Simulation summary

Within PBEsol, at 300 K with vibrations, on the crystal relaxed again in that, rock salt rubidium iodide (Fm3̄m) is found to have a unit cell volume (Z = 4) of 402.9 Å³.

Within rev-vdW-DF2, Zr₄O₄Te₃S (Cm) is found to have a volume of the conventional unit cell of 454.5 Å³ and a number of formula units Z of 2.

ordered Ba₀.₅Sr₀.₅MgBi₂ (I4mm) was studied in MACE-MPA-0 (machine-learned potential), where its cell volume equals 546.1 Å³, its number of atoms in the cell equals 16 and its volume per atom equals 34.13 Å³.

Within PET-MAD-S 1.6 (machine-learned potential), NaLiPb₂S₃ (Cm) is found to have a unit-cell volume (14 atoms) of 368.0 Å³.

Within vdW-DF3-opt2, Y₁₀PN (P2/m) is found to have a unit cell volume of 334.9 Å³ and a number of formula units Z of 1.

TaMoTe₄ (R3m) was studied in r²SCAN+rVV10, where its volume of the unit cell (hexagonal axes, Z = 3) equals 478.3 Å³ and its volume per atom equals 26.57 Å³.

ScYGaN3 (C2/c) was studied in DFT-PBE, where its unit cell volume (24 atoms) equals 293.1 Å³.

Cs₂TlInF₆ (Fm3̄m) was studied in DFT-PBEsol, where its volume of the conventional unit cell (Z = 4) equals 832.0 Å³ and its volume per atom equals 20.80 Å³.